First-principles data

r2SCAN predicts that orthorhombic GeO (P212121) has a density of 4.74 g/cm3, an energy above the convex hull of competing phases of 186 meV atom⁻¹ and a cohesive energy of 4.51 eV per atom.